Simulation summary

Task: estimate the PBE result for tungsten cobalt phosphide (W$_{2}$Co$_{3}$P) in P6$_{3}$/mmc.
Answer: volume of the unit cell 142.7 Å³ and number of atoms in the cell 12

Task: estimate the r2SCAN+U result for MgMn$_{2}$(PO$_{4}$)$_{2}$ in P2$_{1}$/c.
Answer: volume of the unit cell 309.9 Å³, number of formula units Z 2 and volume per atom 11.92 Å³

Task: estimate the r2SCAN+SOC result for rubidium in Im-3m.
Answer: volume of the unit cell (2 atoms) 189.1 Å³

Task: estimate the r2SCAN+rVV10 result for RbAgH$_{2}$Br$_{4}$ in I222.
Answer: volume of the unit cell 425.1 Å³, number of atoms in the cell 16 and volume per atom 26.57 Å³

Q: What does LDA give for Ru3WO8 in Immm?
A: The volume of the unit cell (Z = 2) is 249.0 Å³.

Task: estimate the BEEF-vdW result for lead silicide (Pb$_{2}$Si$_{3}$) in R-3m.
Answer: volume of the unit cell (hexagonal axes) 871.1 Å³, number of atoms in the cell 30 and volume per atom 29.04 Å³

Q: What does PBEsol give for intermetallic YZrZnCd in I4/mmm?
A: The volume of the unit cell is 341.5 Å³ and the number of formula units Z is 4.

Q: What does PBE0 give for laurite (ruthenium disulfide)?
A: The volume of the unit cell is 175.7 Å³ and the number of formula units Z is 4.

Q: What does r2SCAN give for Re3CoOs in Ama2?
A: The volume of the unit cell (Z = 4) is 274.4 Å³ and the volume per atom is 13.72 Å³.

Q: What does r2SCAN+rVV10 give for Hf$_{8}$Si$_{7}$Se$_{9}$ in P-4m2?
A: The volume of the unit cell is 436.3 Å³ and the number of formula units Z is 1.

Q: What does PBEsol give for NbNi2 in Fd-3m?
A: The volume of the unit cell (Z = 8) is 300.9 Å³.

Task: estimate the HSE06 result for Sn$_{2}$GeSe$_{2}$S in Cm.
Answer: volume of the unit cell 625.1 Å³, number of atoms in the cell 24 and volume per atom 26.05 Å³

Q: What does r2SCAN give for intermetallic GdAl$_{4}$ in I4/mmm?
A: The volume of the unit cell (Z = 2) is 199.6 Å³.

Task: estimate the r2SCAN result for cesium magnesium arsenide (CsMg$_{4}$As$_{3}$) in P4/mmm.
Answer: volume of the unit cell 216.6 Å³ and number of atoms in the cell 8

Q: What does LDA give for silver indium selenide in R-3m?
A: The volume of the unit cell (hexagonal axes) is 254.4 Å³ and the number of formula units Z is 3.

Task: estimate the SevenNet-l3i5 (machine-learned potential) result for Si$_{3}$GeC$_{2}$ in P2$_{1}$.
Answer: volume of the unit cell 175.1 Å³ and number of atoms in the cell 12